Calculated properties

formula  symmetry  case  method  remark  result  observed
YZnInTe3  Cmcm  -  r2SCAN+rVV10  -  effective electron mass in the a direction 0.40 m_e; electron effective mass along b 0.41 m_e; electron m* (∥ c) 0.78 m_e  -
Y2BiO2  I4/mmm  uniaxially strained by +1.5% along [100]  HSE06 hybrid DFT  -  calculated VBM–CBM gap 0.00 eV  unstrained Y2BiO2 (I4/mmm): band gap = 0 eV (a metal, no gap)
A-site-ordered perovskite YCu3Mn4O12  Im-3  -  r2SCAN+U  -  ε_2^inter(3 eV) 5.6; ε_2^inter(5 eV) 5.2  -
LaYNi8Ge2  Immm  -  HSE06 hybrid DFT  -  calculated VBM–CBM gap 0.00 eV  -
Sc8Te  I4/mmm  -  r2SCAN meta-GGA  -  saturation magnetization 0.013 T; degree of spin polarisation at the Fermi energy -11 %  -
Cs2CdF4  I4/mmm  -  r2SCAN meta-GGA  -  principal EFG component V_zz at the Cs site -1.87 ×10²¹ V/m²; electric field gradient asymmetry η at the cesium nucleus 0.00; absolute value of eQV_zz/h at the cesium nucleus 0.155 MHz; highest NQR transition frequency for Cs 0.033 MHz; principal EFG component V_zz at the Cd site -4.25 ×10²¹ V/m²; electric field gradient asymmetry η at the cadmium nucleus 0.00  -
Ir2InAl  P4/mmm  -  r2SCAN meta-GGA  -  reflectivity (450 nm) 40 %; reflectivity (550 nm) 43 %; reflectivity (633 nm) 49 %; reflectivity (650 nm) 49 %  -
CoAsP  P21/c  -  r2SCAN shifted to the HSE06 gap  -  RI at 589 nm (almost normal to the bc plane) 4.91; RI at 589 nm (along b) 4.86; n at 589 nm along the indicatrix axis 9° from the crystallographic c axis 5.16  -
CuCrV4O12  C2  -  r2SCAN+U and HSE06  signs depend on the cell's orientation  d34 6.5 pC/N; d36 0.2 pC/N  -
Ag3AuHg2O8  P-1  +2% uniaxial strain along [100]  DFT (PBEsol)  -  V/N 12.9 Å3/atom  -
K2YSbTe4  P2/m  -  PET-OMat-S (machine-learned potential)  -  frequency of the lowest Γ-point optical mode (negative values denote imaginary frequencies) 42.18 cm-1  -
Ti5Rh4Zn  P4/mmm  -  r2SCAN meta-GGA  -  closest Ti–Rh contact distance 2.67 Å; closest Ti–Zn contact distance 2.71 Å  -
tetragonal diplatinum silicide (101)/cubic germanium(111)  -  -  r2SCAN+rVV10  this method failed a lab check: work of separation  ideal work of separation (W_sep) 2.78 J/m^2  -
ZrPd8Bi2  P-1  -  r2SCAN meta-GGA  -  N_4d(E_F) of Zr in states/(eV·Zr atom) 0.73; N_4d(E_F) of Pd in states/(eV·Pd atom) 0.28; N_6s(E_F) of Bi in states/(eV·Bi atom) 0.073; N_6p(E_F) of Bi in states/(eV·Bi atom) 0.41  -
Pt3Cu2Ge  Cmmm  -  r2SCAN meta-GGA  -  ΔE_f -0.28 eV atom⁻¹  -
TiSnPtSe6  P3m1  under biaxial strain of +1.2% in the (0001) plane  rVV10  -  V/N 24.2 Å3/atom  -
Nb3W2V  P4/mmm  -  vdW-DF3-opt1  -  calculated VBM–CBM gap 0.00 eV  -
BaHCl  P4/nmm  -  r2SCAN+rVV10  -  ΔE_f -1.92 eV atom⁻¹  -
Pt4InSn  Amm2  -  r2SCAN meta-GGA  -  net magnetic moment μ 0.00 μB/atom  -
ZnSnSbP  Cc  -  r2SCAN+rVV10 with the gap of HSE06, with independent particles  -  193 nm k value of the film 2.48; thin-film refractive index (n) at λ = 193 nm 1.25  -
K3Tb2TmSe6  C2/m  -  r2SCAN+rVV10  4f levels left out  calculated VBM–CBM gap 2.24 eV  -
BaCu2Ga2  C2/c  -  r2SCAN meta-GGA  -  absolute value of eQV_zz/h at the copper nucleus 26.6 MHz; highest NQR transition frequency for Cu 14.9 MHz; principal EFG component V_zz at the Ga site 7.15 ×10²¹ V/m²; electric field gradient asymmetry η at the gallium nucleus 0.60; absolute value of eQV_zz/h at the gallium nucleus 29.5 MHz; highest NQR transition frequency for Ga 15.6 MHz  -
TaPtAl  F-43m  CB electrons  HSE06 + spin-orbit coupling  -  thermopower S with 1e+18 carriers/cm³ at 300 K -426 uV/K; thermopower S with 1e+19 carriers/cm³ at 300 K -233 uV/K; thermopower S with 1e+20 carriers/cm³ at 300 K -82 uV/K; thermopower S with 1e+21 carriers/cm³ at 300 K -22 uV/K  -
CuTi2O5  C2/c  -  r2SCAN+U  without scattering by spins  lattice thermal conductivity along the a axis at 300 K from the Boltzmann transport equation with r2SCAN+U 5.09 W/(m·K); b-axis κ_L at 300 K from the phonon BTE with r2SCAN+U 4.85 W/(m·K); r²SCAN+U Boltzmann transport lattice thermal conductivity κ_lat along [001] at 300 K 6.69 W/(m·K); largest principal value of the r2SCAN+U BTE lattice thermal conductivity tensor at 300 K 6.70 W/(m·K); average lattice thermal conductivity of the isotopically pure crystal at 300 K (BTE, r2SCAN+U) 5.46 W/(m·K)  -
Sr3Co2O4Cl2  I4/mmm  -  HSE06 hybrid DFT  -  calculated VBM–CBM gap 2.92 eV  -
Rh8Pd  I4/mmm  -  r2SCAN meta-GGA  -  N_4d(E_F) of Rh in states/(eV·Rh atom) 1.42; N_4d(E_F) of Pd in states/(eV·Pd atom) 0.68  -
cubic calcium oxide (100)/rhombohedral cadmium cyanamide (01-12)  -  -  r2SCAN+rVV10  -  ideal work of separation (W_sep) 0.975 J/m^2; minimum atom–atom distance between film and substrate 2.35 Å; dipole-induced potential shift at the interface -1.15 eV  -
Gd3RbNa2S6  C2/m  -  DFT (PBEsol)  without LO-TO splitting  maximum zone-center phonon frequency (no LO-TO splitting) 271 cm-1  -
Cs3Mg2PaS6  C2/m  -  r2SCAN+rVV10  -  electron density-of-states effective mass 22 m_e; effective density of states for electrons at T = 300 K 2.6e+21 cm⁻³; energy separation to the next conduction band 0.19 eV; effective mass of holes 1.7 m_e; hole DOS effective mass 3.9 m_e; effective density of states at the valence band edge at 300 K 2e+20 cm⁻³  -
MnFe3Al2  Cmmm  -  r2SCAN meta-GGA  -  principal EFG component V_zz at the Mn site -4.13 ×10²¹ V/m²; electric field gradient asymmetry η at the manganese nucleus 0.63; absolute value of eQV_zz/h at the manganese nucleus 33.0 MHz; highest NQR transition frequency for Mn 9.28 MHz; principal EFG component V_zz at the Al site -0.94 ×10²¹ V/m²; electric field gradient asymmetry η at the aluminum nucleus 0.06  -
LaZrCo2Sn2  P-3m1  -  DFT (PBEsol)  -  frequency of the lowest Γ-point optical mode (negative values denote imaginary frequencies) 106.9 cm-1  -
Pb2VO(SeO3)3  P21/c  -  r2SCAN+U shifted to the HSE06 gap  -  direct optical absorption onset E_onset at 1 μm⁻¹ 4.56 eV; calculated E_onset − E_g 0.99 eV; direct optical absorption onset E_onset at 10 μm⁻¹ 5.23 eV; α_dir(589 nm) 0.00 per μm; ideal PCE at 0.5 μm absorber thickness (direct transitions only) 0.4 %  -